DFT-r2SCAN predicts that a (001)-oriented surface of Sc3Cu2AgSe6 (P2/m) has a surface energy of 0.25 J/m².
DFT-r2SCAN gives the (110) surface of Bi3In5O12 (Ia-3d) (remark: perhaps lowered by a distortion) a surface energy of 0.92 J/m².
r2SCAN+rVV10 gives a (001)-oriented surface of NbO2 (P21/c) a surface energy of 1.41 J/m².
DFT-r2SCAN predicts that a (114)-oriented surface of Ta5GeB2 (I4/mcm) has a surface energy of 2.99 J/m².
MEAM (force field) predicts that a (100)-oriented surface of Co3Fe2Mn2 (Imm2) (film thickness 3.6 Å) has a surface energy of 2.01 J/m².
PET-MAD-S 1.6 (machine-learned potential) gives a (110)-oriented surface of Ti2ZrHfN4 (P4mm) (film thickness 4.4 Å) a surface energy of 1.51 J/m².
HSE12s gives a (110)-oriented surface of In3HfSc2 (P4/mmm) (film thickness 4.5 Å) (remark: doubtful: it includes the strain energy of another functional's geometry) a surface energy of 1.15 J/m².
DFT-r2SCAN predicts that a (001)-oriented surface of Ni7Fe5 (C2/m) has a surface energy of 2.47 J/m².